First-principles data

When Co3Ni4Pt4 (Immm) is calculated with r²SCAN, the resistivity times mean free path along worst axis is 13.0 ×10⁻¹⁶ Ω m² and the spin polarisation of current is 53 %.
When GaAlAsP (R3m) is calculated with HSE06+D3, the volume is 20.9 Å³ per atom.
We ran r²SCAN on Cr4Pt15Cu (P4/mmm) and found that its volume is 14.8 Å³ per atom.
When Sc8CN3 (R-3m) is calculated with r²SCAN, the electrons per atom (filled shells, Sc 3d) is 1.7, the band centre from the Fermi level (filled shells, Sc 3d) is -2.12 eV, the electrons per atom (filled shells, C 2p) is 3.5, the band centre from the Fermi level (filled shells, C 2p) is -2.69 eV, the electrons per atom (filled shells, N 2p) is 4.2 and the band centre from the Fermi level (filled shells, N 2p) is -4.30 eV.
We ran TM on Eu2SiN2O2 (P-3m1) and found that its net moment is 1.71 μB per atom.
When AuZn2Al6 (P-62m) is calculated with GGA-PBEsol, the lowest optical phonon at the zone centre (negative if imaginary) is 81.86 cm⁻¹, the resistivity from phonons at 300 K (in the basal plane) is 13.64 μΩ cm, the resistivity from phonons at 300 K (along c) is 7.874 μΩ cm, the electron-phonon coupling constant λ is 0.477 and the electrons' mean free path at 300 K is 10.92 nm.
We ran HSE on Tl on the Pb site in pre-perovskite lead titanium oxide (I4/m) and found that its transition level above valence band (+1/-1) is 1.18 eV and its transition level below conduction band (+1/-1) is 2.34 eV.
When In4As2Se3 (P3m1) is calculated with r²SCAN+rVV10, the energy of formation is -0.51 eV per atom.
We ran HSE on AuAlTe2 (P4_2/m) and found that its calculated band gap is 2.43 eV.
When niobium(111) (Im-3m) on an yttrium disilicide (11-20) (P6/mmm) substrate is calculated with r²SCAN+rVV10, the work of separation is 3.03 J/m², the shortest distance across is 2.64 Å and the contact potential is 0.12 eV.
We ran r²SCAN on V3Mn2Al3 (Immm) and found that its nearest neighbours (V–Mn) is 2.55 Å, its nearest neighbours (Mn–Al) is 2.57 Å, its nearest neighbours (V–V) is 2.67 Å and its nearest neighbours (Al–Al) is 2.68 Å.
When PtCu4 (I4/m) is calculated with r²SCAN (remark: without LO-TO splitting), the top optical phonon is 222 cm⁻¹.
We ran r²SCAN shifted to the HSE06 gap on Ba3CaRu2O9 (P-3m1) and found that its refractive index at 589 nm (across c) is 2.61 and its refractive index at 589 nm (along c) is 2.64.
When DyAuIn (P-62m) is calculated with r²SCAN, the absorption of a small sphere in water (400 to 700 nm) is 15 μm²/μm³ and the absorption of a small sphere in water (700 to 1350 nm) is 3.6 μm²/μm³.
When CaSnF6 (Fm-3m) is calculated with r²SCAN, the nearest neighbours (Sn–F) is 1.97 Å and the nearest neighbours (Ca–F) is 2.25 Å.
We ran r²SCAN on the (001) surface of Nb2BN (Cmcm) (outermost layer Nb2BN, subsurface Nb2BN) and found that its work function is 3.75 eV.